Simulation summary

| formula | symmetry | system | method | bulk modulus [GPa] |
|---|---|---|---|---|
| Ga2Pd2ZrMg | #164 | - | r2SCAN | 109 |
| Fe2RuAl3 | P4/mmm | - | PBEsol | 191 |
| Cu3W4YO12 | #204 | keeping the YCr4Cu3O12 lattice | r2SCAN | 405 |
| C2H16N2Na4O16P4Zn | #2 | - | r2SCAN+rVV10 | 48 |